- Ag-Zn-Al compound AgZn4Al5 in C2/m: r2SCAN meta-GGA states at the Fermi level 0.31 per eV per atom
- Y-Ag-Au compound YAgAu4 in P6/mmm: r2SCAN meta-GGA states at the Fermi level 0.37 per eV per atom
- Ag2MnV2Te6 (silver manganese vanadium telluride) in C2/m: r2SCAN+rVV10 states at the Fermi level 0.33 per eV per atom
- Hf-Ti-Pd compound HfTiPd14 in P4/mmm: r2SCAN meta-GGA states at the Fermi level 0.87 per eV per atom
- c-TiS2: r2SCAN meta-GGA states at the Fermi level 0.025 per eV per atom
- CeCuAl in P-62m: r2SCAN meta-GGA states at the Fermi level 0.96 per eV per atom
- Pd2PtCu5 in I4/mmm: r2SCAN meta-GGA states at the Fermi level 0.34 per eV per atom
- Sc-Zr compound ScZr in Cmcm: r2SCAN meta-GGA states at the Fermi level 0.91 per eV per atom
- La3Al4Si2 (lanthanum aluminum silicide) in C2/m: r2SCAN meta-GGA states at the Fermi level 0.33 per eV per atom
- SrMnRuP2 (strontium manganese ruthenium phosphide) in I-4m2: r2SCAN meta-GGA states at the Fermi level 0.45 per eV per atom
- Y-Ni-Sn compound Y3NiSn5 in P-62m: r2SCAN meta-GGA states at the Fermi level 0.63 per eV per atom
- Nb-Ni-Al compound Nb2Ni2Al in Cmmm: r2SCAN meta-GGA states at the Fermi level 0.61 per eV per atom
- La-Pt-Cu compound La2Pt5Cu5 in Pmmm: r2SCAN meta-GGA states at the Fermi level 0.41 per eV per atom
- La5Fe2Bi in Fmmm: r2SCAN meta-GGA states at the Fermi level 0.61 per eV per atom
- La3Ni2Rh2Ge4 (lanthanum nickel rhodium germanide) in Immm: r2SCAN meta-GGA states at the Fermi level 0.55 per eV per atom
- AgCdMnCl6 (silver cadmium manganese chloride) in P-31c: r2SCAN+U states at the Fermi level 0.25 per eV per atom
- Y-Pd-Sn compound YPd6Sn4 in P-6m2: r2SCAN meta-GGA states at the Fermi level 0.55 per eV per atom
- Hf5Si3 (hafnium silicide) in P63/mcm: r2SCAN meta-GGA states at the Fermi level 0.36 per eV per atom
- La3PtN in Pnma: r2SCAN meta-GGA states at the Fermi level 0.84 per eV per atom
- La4Mg3Ni in P4/mmm: r2SCAN meta-GGA states at the Fermi level 0.77 per eV per atom
- Hf-Ti-Ga compound Hf2TiGa in P4/mmm: r2SCAN meta-GGA states at the Fermi level 0.74 per eV per atom
- Ti3Nb3Ge2Si in P-62m: r2SCAN meta-GGA states at the Fermi level 0.53 per eV per atom
- Li2ScPaSe4 (lithium scandium protactinium selenide) in P2/m: r2SCAN meta-GGA states at the Fermi level 0.37 per eV per atom
- Ca3Zn4Ge4 (calcium zinc germanide) in Immm: r2SCAN meta-GGA states at the Fermi level 0.23 per eV per atom
- Mn-Pd compound MnPd3 in I4/mmm: r2SCAN meta-GGA states at the Fermi level 0.65 per eV per atom
- MgAl7 in Fm-3m: r2SCAN meta-GGA states at the Fermi level 0.30 per eV per atom
- LiSr3In2 in P-3m1: r2SCAN meta-GGA states at the Fermi level 0.55 per eV per atom
- Ba2GeN2 in Cmce: r2SCAN meta-GGA states at the Fermi level 0.073 per eV per atom
- Ca-Ag-Sn compound Ca2AgSn5 in I-42m: r2SCAN meta-GGA states at the Fermi level 0.45 per eV per atom
- Fe-Co compound Fe7Co in Pmmm: r2SCAN meta-GGA states at the Fermi level 0.60 per eV per atom
- Y-Nb-Fe compound YNb2Fe2 in I4/mmm: r2SCAN meta-GGA states at the Fermi level 0.55 per eV per atom
- Fe-Rh compound Fe2Rh in Cmmm: r2SCAN meta-GGA states at the Fermi level 0.22 per eV per atom